Simulation summary

Formula  Space group  Theory  Reflectance dip wavelength [nm]  Reflectance R(λ$_{dip}$) [%]
orthorhombic FeCr$_{2}$IrO$_{8}$  #65  r²SCAN+U  550  19
monoclinic PdSbAs$_{2}$  #12  r²SCAN  600  57
hexagonal Ti$_{6}$ZnTe$_{2}$  #189  r²SCAN  510  49
CaAu2Si  Cmcm  r²SCAN  620  41
tetragonal MgZnAl$_{2}$  #139  r²SCAN  720  75
monoclinic AgRhSe$_{4}$  #10  r²SCAN  420  43
L10 MnAl  -  r²SCAN  400  44
orthorhombic Y$_{2}$Pd  #62  r²SCAN  400  37